Calculated properties

r2SCAN+rVV10 gives CeNaPo2 (R-3m) a main component Vzz of the EFG tensor at Na of -0.016 ×10²¹ V/m², an electric field gradient asymmetry η at the sodium nucleus of 0.03, a modulus of the sodium nuclear quadrupole coupling e²Qq/h of 0.040 MHz, a max. NQR freq. (Na) of 0.020 MHz, a main component Vzz of the EFG tensor at Po of 0.17 ×10²¹ V/m² and an electric field gradient asymmetry η at the polonium nucleus of 0.47.